First-principles data

According to r²SCAN with spin–orbit coupling, n-type conduction in Mo2 S6 W1 (P3m1) (remark: The undoped crystal's own electrons and holes change the coefficient by 10 μV/K or more up to 10¹⁸ per cm³ at 900 K, and the second set's often at heavier doping and lower temperature too. Those values hang on the gap, and on giving electrons and holes the same relaxation time. r2SCAN usually makes a gap too narrow. HSE06 gives these bands a gap of 1.45 eV) has a Seebeck coefficient at 600 K (doping 1e+18 per cm³) of -702 μV/K, a Seebeck coefficient at 600 K (doping 1e+19 per cm³) of -504 μV/K, a Seebeck coefficient at 600 K (doping 1e+20 per cm³) of -308 μV/K and a Seebeck coefficient at 600 K (doping 1e+21 per cm³) of -128 μV/K.
According to HSE06 with spin–orbit coupling, n-type conduction in O4 Pb1 Sr2 (Pbam) has a Seebeck coefficient at 600 K (doping 1e+18 per cm³) of -468 μV/K, a Seebeck coefficient at 600 K (doping 1e+19 per cm³) of -273 μV/K and a Seebeck coefficient at 600 K (doping 1e+20 per cm³) of -107 μV/K.
At the r²SCAN with spin–orbit coupling level, p-type carriers in Ag1 Nb1 S3 (Cmcm) (remark: The undoped crystal's own electrons and holes change the coefficient by 10 μV/K or more up to 10¹⁹ per cm³ at 300 K, up to 10²⁰ at 600 K and up to 10²⁰ at 900 K, and the second set's often at heavier doping and lower temperature too. Those values hang on the overlap, and on giving electrons and holes the same relaxation time. r2SCAN can close a real gap. HSE06 gives these bands a gap of 0.29 eV) shows a Seebeck coefficient at 600 K (doping 1e+18 per cm³) of 23 μV/K, a Seebeck coefficient at 600 K (doping 1e+19 per cm³) of 32 μV/K, a Seebeck coefficient at 600 K (doping 1e+20 per cm³) of 87 μV/K and a Seebeck coefficient at 600 K (doping 1e+21 per cm³) of 55 μV/K.
According to HSE06 with spin–orbit coupling, p-type carriers in Hf2 La2 O5 S2 (I4/mmm) has a Seebeck coefficient at 600 K (doping 1e+18 per cm³) of 599 μV/K, a Seebeck coefficient at 600 K (doping 1e+19 per cm³) of 402 μV/K, a Seebeck coefficient at 600 K (doping 1e+20 per cm³) of 216 μV/K and a Seebeck coefficient at 600 K (doping 1e+21 per cm³) of 89 μV/K.
At the r²SCAN with spin–orbit coupling level, n-type conduction in Au1 Ge1 Lu1 (P63mc) (remark: The undoped crystal's own electrons and holes change the coefficient by 10 μV/K or more up to 10²¹ per cm³ at 300 K, up to 10²¹ at 600 K and up to 10²¹ at 900 K, and the second set's often at heavier doping and lower temperature too. Those values hang on the overlap, and on giving electrons and holes the same relaxation time. r2SCAN can close a real gap) shows a Seebeck coefficient at 600 K (doping 1e+18 per cm³) of -50 μV/K, a Seebeck coefficient at 600 K (doping 1e+19 per cm³) of -51 μV/K, a Seebeck coefficient at 600 K (doping 1e+20 per cm³) of -64 μV/K and a Seebeck coefficient at 600 K (doping 1e+21 per cm³) of -90 μV/K.
At the r²SCAN with spin–orbit coupling level, electrons in NbS4 (C2/c) (remark: The undoped crystal's own electrons and holes change the coefficient by 10 μV/K or more up to 10¹⁸ per cm³ at 900 K, and the second set's often at heavier doping and lower temperature too. Those values hang on the gap, and on giving electrons and holes the same relaxation time. r2SCAN usually makes a gap too narrow) shows a Seebeck coefficient at 600 K (doping 1e+18 per cm³) of -678 μV/K, a Seebeck coefficient at 600 K (doping 1e+19 per cm³) of -480 μV/K, a Seebeck coefficient at 600 K (doping 1e+20 per cm³) of -287 μV/K and a Seebeck coefficient at 600 K (doping 1e+21 per cm³) of -121 μV/K.
According to HSE06 with spin–orbit coupling, p-type carriers in Cl3 La2 N1 (Ibam) has a Seebeck coefficient at 600 K (doping 1e+18 per cm³) of 760 μV/K, a Seebeck coefficient at 600 K (doping 1e+19 per cm³) of 562 μV/K, a Seebeck coefficient at 600 K (doping 1e+20 per cm³) of 366 μV/K and a Seebeck coefficient at 600 K (doping 1e+21 per cm³) of 187 μV/K.
According to r²SCAN with spin–orbit coupling, p-type carriers in Cl4 Cs2 I2 Pd1 (I4/mmm) (remark: The undoped crystal's own electrons and holes change the coefficient by 10 μV/K or more up to 10¹⁸ per cm³ at 600 K and up to 10¹⁹ at 900 K, and the second set's often at heavier doping and lower temperature too. Those values, of which some even have their sign reversed, hang on the gap, and on giving electrons and holes the same relaxation time. r2SCAN usually makes a gap too narrow. HSE06 gives these bands a gap of 1.30 eV) has a Seebeck coefficient at 600 K (doping 1e+18 per cm³) of 428 μV/K, a Seebeck coefficient at 600 K (doping 1e+19 per cm³) of 473 μV/K, a Seebeck coefficient at 600 K (doping 1e+20 per cm³) of 285 μV/K and a Seebeck coefficient at 600 K (doping 1e+21 per cm³) of 127 μV/K.
At the r²SCAN with spin–orbit coupling level, p-type carriers in B12 H12 Rb2 (Fm-3) (remark: The holes are so heavy that they may hop rather than move in bands, which the calculation assumes) shows a Seebeck coefficient at 600 K (doping 1e+18 per cm³) of 961 μV/K, a Seebeck coefficient at 600 K (doping 1e+19 per cm³) of 762 μV/K, a Seebeck coefficient at 600 K (doping 1e+20 per cm³) of 564 μV/K and a Seebeck coefficient at 600 K (doping 1e+21 per cm³) of 366 μV/K.
According to r²SCAN with spin–orbit coupling, holes in Ag3Sc(PO4)2 (C2/m) (remark: The holes are so heavy that they may hop rather than move in bands, which the calculation assumes) has a Seebeck coefficient at 600 K (doping 1e+18 per cm³) of 807 μV/K, a Seebeck coefficient at 600 K (doping 1e+19 per cm³) of 609 μV/K, a Seebeck coefficient at 600 K (doping 1e+20 per cm³) of 410 μV/K and a Seebeck coefficient at 600 K (doping 1e+21 per cm³) of 207 μV/K.
At the r²SCAN with spin–orbit coupling level, n-type conduction in C8H8O4Zn (P-1) shows a Seebeck coefficient at 600 K (doping 1e+18 per cm³) of -625 μV/K, a Seebeck coefficient at 600 K (doping 1e+19 per cm³) of -427 μV/K, a Seebeck coefficient at 600 K (doping 1e+20 per cm³) of -230 μV/K and a Seebeck coefficient at 600 K (doping 1e+21 per cm³) of -46 μV/K.
At the HSE06 with spin–orbit coupling level, p-type carriers in monoclinic Cu2SiS3 (Cc) shows a Seebeck coefficient at 600 K (doping 1e+18 per cm³) of 710 μV/K, a Seebeck coefficient at 600 K (doping 1e+19 per cm³) of 512 μV/K, a Seebeck coefficient at 600 K (doping 1e+20 per cm³) of 317 μV/K and a Seebeck coefficient at 600 K (doping 1e+21 per cm³) of 143 μV/K.
According to HSE06 with spin–orbit coupling, n-type conduction in Na1 P1 Sr1 (P-62m) has a Seebeck coefficient at 600 K (doping 1e+18 per cm³) of -447 μV/K, a Seebeck coefficient at 600 K (doping 1e+19 per cm³) of -261 μV/K and a Seebeck coefficient at 600 K (doping 1e+20 per cm³) of -128 μV/K.
At the HSE06 with spin–orbit coupling level, n-type conduction in Au1 O6 Y3 (P-1) shows a Seebeck coefficient at 600 K (doping 1e+18 per cm³) of -712 μV/K, a Seebeck coefficient at 600 K (doping 1e+19 per cm³) of -514 μV/K, a Seebeck coefficient at 600 K (doping 1e+20 per cm³) of -315 μV/K and a Seebeck coefficient at 600 K (doping 1e+21 per cm³) of -122 μV/K.
According to r²SCAN with spin–orbit coupling, n-type conduction in O7 P2 Si1 (P21/c) has a Seebeck coefficient at 600 K (doping 1e+18 per cm³) of -495 μV/K, a Seebeck coefficient at 600 K (doping 1e+19 per cm³) of -299 μV/K and a Seebeck coefficient at 600 K (doping 1e+20 per cm³) of -125 μV/K.
According to HSE06 with spin–orbit coupling, p-type carriers in tetragonal CsAgCl2 has a Seebeck coefficient at 600 K (doping 1e+18 per cm³) of 729 μV/K, a Seebeck coefficient at 600 K (doping 1e+19 per cm³) of 531 μV/K, a Seebeck coefficient at 600 K (doping 1e+20 per cm³) of 332 μV/K and a Seebeck coefficient at 600 K (doping 1e+21 per cm³) of 136 μV/K.
According to HSE06 with spin–orbit coupling, p-type carriers in Dion–Jacobson layered perovskite CsSr2Nb3O10 has a Seebeck coefficient at 600 K (doping 1e+18 per cm³) of 803 μV/K, a Seebeck coefficient at 600 K (doping 1e+19 per cm³) of 605 μV/K, a Seebeck coefficient at 600 K (doping 1e+20 per cm³) of 406 μV/K and a Seebeck coefficient at 600 K (doping 1e+21 per cm³) of 206 μV/K.
At the r²SCAN with spin–orbit coupling level, n-type conduction in ordered Ba1.5Sr0.5ZnWO6 (R3m) shows a Seebeck coefficient at 600 K (doping 1e+18 per cm³) of -752 μV/K, a Seebeck coefficient at 600 K (doping 1e+19 per cm³) of -554 μV/K, a Seebeck coefficient at 600 K (doping 1e+20 per cm³) of -356 μV/K and a Seebeck coefficient at 600 K (doping 1e+21 per cm³) of -164 μV/K.
At the r²SCAN with spin–orbit coupling level, holes in K4SiO4 (P21/c) (remark: The holes are so heavy that they may hop rather than move in bands, which the calculation assumes) shows a Seebeck coefficient at 600 K (doping 1e+18 per cm³) of 824 μV/K, a Seebeck coefficient at 600 K (doping 1e+19 per cm³) of 626 μV/K, a Seebeck coefficient at 600 K (doping 1e+20 per cm³) of 427 μV/K and a Seebeck coefficient at 600 K (doping 1e+21 per cm³) of 227 μV/K.
At the HSE06 with spin–orbit coupling level, n-type conduction in Ba2 Ge1 S2 Te2 (P21/m) shows a Seebeck coefficient at 600 K (doping 1e+18 per cm³) of -552 μV/K, a Seebeck coefficient at 600 K (doping 1e+19 per cm³) of -356 μV/K, a Seebeck coefficient at 600 K (doping 1e+20 per cm³) of -177 μV/K and a Seebeck coefficient at 600 K (doping 1e+21 per cm³) of -55 μV/K.
At the HSE06 with spin–orbit coupling level, p-type carriers in Pt1 S8 Ti3 (R-3m) shows a Seebeck coefficient at 600 K (doping 1e+18 per cm³) of 575 μV/K, a Seebeck coefficient at 600 K (doping 1e+19 per cm³) of 383 μV/K, a Seebeck coefficient at 600 K (doping 1e+20 per cm³) of 206 μV/K and a Seebeck coefficient at 600 K (doping 1e+21 per cm³) of 69 μV/K.
According to r²SCAN with spin–orbit coupling, p-type carriers in Ca7 N9 Nb1 Si2 (P21/m) has a Seebeck coefficient at 600 K (doping 1e+18 per cm³) of 693 μV/K, a Seebeck coefficient at 600 K (doping 1e+19 per cm³) of 495 μV/K, a Seebeck coefficient at 600 K (doping 1e+20 per cm³) of 299 μV/K and a Seebeck coefficient at 600 K (doping 1e+21 per cm³) of 121 μV/K.
According to HSE06 with spin–orbit coupling, p-type carriers in tetragonal LaOF has a Seebeck coefficient at 600 K (doping 1e+18 per cm³) of 827 μV/K, a Seebeck coefficient at 600 K (doping 1e+19 per cm³) of 628 μV/K, a Seebeck coefficient at 600 K (doping 1e+20 per cm³) of 430 μV/K and a Seebeck coefficient at 600 K (doping 1e+21 per cm³) of 233 μV/K.
At the r²SCAN with spin–orbit coupling level, n-type conduction in ordered HgTe0.8S0.2 (R3m) (remark: The undoped crystal's own electrons and holes change the coefficient by 10 μV/K or more up to 10¹⁹ per cm³ at 300 K, up to 10²⁰ at 600 K and up to 10²⁰ at 900 K, and the second set's often at heavier doping and lower temperature too. Those values hang on the gap, and on giving electrons and holes the same relaxation time. r2SCAN usually makes a gap too narrow) shows a Seebeck coefficient at 600 K (doping 1e+19 per cm³) of -40 μV/K and a Seebeck coefficient at 600 K (doping 1e+20 per cm³) of -111 μV/K.
According to r²SCAN with spin–orbit coupling, electrons in CaAl2Se4 (Cccm) has a Seebeck coefficient at 600 K (doping 1e+18 per cm³) of -657 μV/K, a Seebeck coefficient at 600 K (doping 1e+19 per cm³) of -460 μV/K, a Seebeck coefficient at 600 K (doping 1e+20 per cm³) of -273 μV/K and a Seebeck coefficient at 600 K (doping 1e+21 per cm³) of -115 μV/K.
According to r²SCAN with spin–orbit coupling, p-type carriers in Br7 S1 Ta3 (Cm) (remark: The undoped crystal's own electrons and holes change the coefficient by 10 μV/K or more up to 10¹⁸ per cm³ at 600 K and up to 10¹⁹ at 900 K, and the second set's often at heavier doping and lower temperature too. Those values, of which some even have their sign reversed, hang on the gap, and on giving electrons and holes the same relaxation time. r2SCAN usually makes a gap too narrow. HSE06 gives these bands a gap of 1.58 eV; The holes are so heavy that they may hop rather than move in bands, which the calculation assumes) has a Seebeck coefficient at 600 K (doping 1e+18 per cm³) of 746 μV/K, a Seebeck coefficient at 600 K (doping 1e+19 per cm³) of 583 μV/K, a Seebeck coefficient at 600 K (doping 1e+20 per cm³) of 384 μV/K and a Seebeck coefficient at 600 K (doping 1e+21 per cm³) of 181 μV/K.
At the HSE06 with spin–orbit coupling level, n-type conduction in elpasolite Cs2NaYBr6 (Fm-3m) shows a Seebeck coefficient at 600 K (doping 1e+18 per cm³) of -743 μV/K, a Seebeck coefficient at 600 K (doping 1e+19 per cm³) of -544 μV/K, a Seebeck coefficient at 600 K (doping 1e+20 per cm³) of -348 μV/K and a Seebeck coefficient at 600 K (doping 1e+21 per cm³) of -160 μV/K.
At the HSE06 with spin–orbit coupling level, n-type conduction in ordered CdTe0.875Se0.125 (F-43m) shows a Seebeck coefficient at 600 K (doping 1e+18 per cm³) of -301 μV/K and a Seebeck coefficient at 600 K (doping 1e+19 per cm³) of -131 μV/K.
At the r²SCAN with spin–orbit coupling level, n-type conduction in F1 P1 Sr1 Zn1 (P4/nmm) shows a Seebeck coefficient at 600 K (doping 1e+18 per cm³) of -473 μV/K, a Seebeck coefficient at 600 K (doping 1e+19 per cm³) of -278 μV/K and a Seebeck coefficient at 600 K (doping 1e+20 per cm³) of -105 μV/K.
At the r²SCAN with spin–orbit coupling level, p-type carriers in Ge1 O3 Sr1 (Pm-3m) (remark: The undoped crystal's own electrons and holes change the coefficient by 10 μV/K or more up to 10¹⁹ per cm³ at 900 K, and the second set's often at heavier doping and lower temperature too. Those values hang on the gap, and on giving electrons and holes the same relaxation time. r2SCAN usually makes a gap too narrow. HSE06 gives these bands a gap of 2.01 eV) shows a Seebeck coefficient at 600 K (doping 1e+18 per cm³) of 791 μV/K, a Seebeck coefficient at 600 K (doping 1e+19 per cm³) of 593 μV/K, a Seebeck coefficient at 600 K (doping 1e+20 per cm³) of 396 μV/K and a Seebeck coefficient at 600 K (doping 1e+21 per cm³) of 204 μV/K.
According to HSE06 with spin–orbit coupling, electrons in In3(BF4)F2 (Cmcm) has a Seebeck coefficient at 600 K (doping 1e+18 per cm³) of -636 μV/K, a Seebeck coefficient at 600 K (doping 1e+19 per cm³) of -438 μV/K, a Seebeck coefficient at 600 K (doping 1e+20 per cm³) of -245 μV/K and a Seebeck coefficient at 600 K (doping 1e+21 per cm³) of -90 μV/K.
According to r²SCAN with spin–orbit coupling, p-type carriers in Ag5 Bi1 F8 (I-4m2) (remark: The holes are so heavy that they may hop rather than move in bands, which the calculation assumes) has a Seebeck coefficient at 600 K (doping 1e+18 per cm³) of 822 μV/K, a Seebeck coefficient at 600 K (doping 1e+19 per cm³) of 624 μV/K, a Seebeck coefficient at 600 K (doping 1e+20 per cm³) of 425 μV/K and a Seebeck coefficient at 600 K (doping 1e+21 per cm³) of 223 μV/K.